Calculated properties

[DFT-r2SCAN] Tl3VO4 (Imm2): formation energy = -1.7 eV/atom
[r2SCAN+rVV10] TlDySe2 (R-3m): formation energy = -1.6 eV/atom
[DFT-r2SCAN] Sc2NiGe3 (Cm): formation energy = -0.6 eV/atom
[DFT-PBEsol] Hg3ZnS2Se2 (Cmm2): formation energy = -0.3 eV/atom